Sr3As2 (Pnma) by r2SCAN+rVV10 => bulk modulus 39 GPa
RhPt₃ (Fmmm) by MACE-MPA-0 (machine-learned potential) => bulk modulus 247 GPa
FeCuO₃ (R-3) by GGA-PBEsol (remark: not the ground state) => bulk modulus 190 GPa
KCaF3 (Pm-3m) by r2SCAN meta-GGA => bulk modulus 55 GPa